First-principles data

When Co1 O6 Se1 Sr1 (space group P312, No. 149) is calculated with GGA-PBEsol, the unit cell volume (9 atoms) is 110.1 Å³ and the volume per atom is 12.23 Å³.
When Ag1 Rh2 Sn4 (space group R-3m, No. 166) is calculated with r2SCAN+D3(BJ), the unit cell volume (hexagonal axes) is 437.7 Å³, the number of atoms in the cell is 21 and the volume per atom is 20.84 Å³.
We ran MACE-MPA-0 (machine-learned potential) on Al1 Nb1 O6 Pb2 (space group P4/mmm, No. 123) and found that its unit cell volume is 128.1 Å³, its number of atoms in the cell is 10 and its volume per atom is 12.81 Å³.
When aluminum monoxycarbide (Al2CO) (space group I-42d, No. 122) is calculated with LDA, the unit cell volume (16 atoms) is 176.4 Å³.
When Sc4 Si1 Te3 (space group Pm-3m, No. 221) is calculated with r2SCAN+rVV10, the unit cell volume is 191.4 Å³ and the number of formula units Z is 1.
When Al4 Co5 Cu1 (space group P4/mmm, No. 123) is calculated with rVV10, the unit cell volume (10 atoms) is 116.5 Å³ and the volume per atom is 11.65 Å³.
When In4 K1 (space group I4/mmm, No. 139) is calculated with MACE-MPA-0 (machine-learned potential), the unit cell volume is 319.1 Å³ and the number of atoms in the cell is 10.
We ran GGA-PBEsol on ordered Hf0.5Ti0.5SiO4 (space group I-4, No. 82) and found that its unit cell volume (24 atoms) is 221.0 Å³ and its volume per atom is 9.207 Å³.
We ran GGA-PBEsol on ordered MgS0.2Te0.8 (space group R3m, No. 160) and found that its unit cell volume (hexagonal axes) is 929.9 Å³ and its number of atoms in the cell is 30.
We ran SevenNet-l3i5 (machine-learned potential) on Ag1 B1 (space group P-3m1, No. 164) and found that its unit cell volume is 50.34 Å³ and its number of atoms in the cell is 4.
When Co9 La6 Mn4 Sb1 (space group I4/mcm, No. 140) is calculated with r²SCAN, the unit cell volume is 1590 Å³ and the number of formula units Z is 4.
We ran LDA on Mg3HgS3Se (space group Cm) and found that its unit cell volume is 381.3 Å³ and its number of formula units Z is 2.
We ran HSE on Mg1 Pb1 Te4 Zn2 (space group Amm2, No. 38) and found that its unit cell volume is 552.1 Å³ and its number of atoms in the cell is 16.
We ran GGA-PBE on As1 Nb2 P1 (space group Cm, No. 8) and found that its unit cell volume is 269.3 Å³ and its number of formula units Z is 4.
We ran GGA-PBEsol on Ge1 Si1 Ti1 (space group F222, No. 22) and found that its unit cell volume is 351.2 Å³, its number of atoms in the cell is 24 and its volume per atom is 14.63 Å³.
We ran r²SCAN on ReO3-type uranium trioxide and found that its unit cell volume is 70.96 Å³, its number of atoms in the cell is 4 and its volume per atom is 17.74 Å³.